DFT results

With r2SCAN+rVV10 shifted to the HSE06 gap, we obtain for Tl2FrCl3 (I4/mmm) a refractive index at long wavelengths of 1.89, an electronic permittivity of 3.57, a refractive index at 589 nm of 1.95, a birefringence at long wavelengths of 0.023, a birefringence at 589 nm of 0.022 and a Abbe number of 21.
Calculations on ZnCaGeO4 (Cmcm) with r2SCAN shifted to the HSE06 gap yield a refractive index at long wavelengths of 1.78, an electronic permittivity of 3.19, a refractive index at 589 nm of 1.81, a birefringence at long wavelengths of 0.064, a birefringence at 589 nm of 0.068 and a Abbe number of 41.